Simulation summary

r2SCAN+rVV10 run on Pr(ClO₃)₃·2H₂O [P2₁2₁2₁] finished: ⟨q_Bader⟩(Pr) = 2.41 e, ⟨q_Bader⟩(H) = 0.64 e, ⟨q_Bader⟩(Cl) = 2.24 e, ⟨q_Bader⟩(O) = -1.06 e
r2SCAN with HSE06 band edges run on IrSb₂ [P2₁/c], As atom occupying a Sb lattice site (AsSb), Wyckoff position 4e (0.16, 0.64, 0.32), at the chemical potential limit most favorable to the defect (remark: further charges may be stable) finished: formation energy with the Fermi level at midgap = 0.25 eV